* InTi2N MAX phase, (0001) face, a half layer of In termination above Ti: DFT (r2SCAN) work function 4.5 eV
* CuAu3Hf2, (110) film, ≈7-Å-thick layer: DFT (PBEsol) work function 4.5 eV